When tetragonal Cr₂Ga₅Ti in I4/mmm is calculated with PET-OMat-S (machine-learned potential) (remark: not the ground state), the unit cell volume (16 atoms) is 242.4 Å³ and the volume per atom is 15.15 Å³.
When tetragonal AsB₂In₂P₃ in P4̄m2 is calculated with PET-OMAD-S (machine-learned potential), the volume of the conventional unit cell is 143.8 Å³, the number of formula units Z is 1 and the volume per atom is 17.97 Å³.
We ran vdW-DF3-opt2 on orthorhombic Bi₆Cu₃IS₁₀ in Pnma and found that its volume of the conventional unit cell is 1901 Å³ and its number of atoms in the cell is 80.
When hexagonal CuLa₃Ni₂Zn₁₂ in P6̄2m is calculated with PBE, the conventional cell volume is 323.8 Å³ and the number of atoms in the cell is 18.
When monoclinic AgRbS₃ in C2/c is calculated with PET-OMat-S+D3(BJ) (machine-learned potential), the unit cell volume is 512.4 Å³, the number of formula units Z is 4 and the volume per atom is 25.62 Å³.
We ran PET-MAD-S 1.6 (machine-learned potential) on orthorhombic Ag₃In in Pmmn and found that its cell volume V (Z = 2) is 146.6 Å³ and its volume per atom is 18.32 Å³.
We ran PBE on orthorhombic tantalum(V) oxide in Pmm2 and found that its unit cell volume is 178.7 Å³, its number of formula units Z is 2 and its volume per atom is 12.77 Å³.
When Cu2CrSnSe4 in I-42m is calculated with PET-OMat-S (machine-learned potential), the conventional cell volume is 384.0 Å³ and the number of formula units Z is 2.